With PBEsol, we obtain for TiHf2SiO8 (I-4m2) a cell volume V of 273.9 Å³, a number of atoms in the cell of 24 and a volume per atom of 11.41 Å³. Calculations on pyrite-type PtP2 (Pa-3) with SevenNet-l3i5 (machine-learned potential) yield a cell volume V (12 atoms) of 190.6 Å³ and a volume per atom of 15.88 Å³.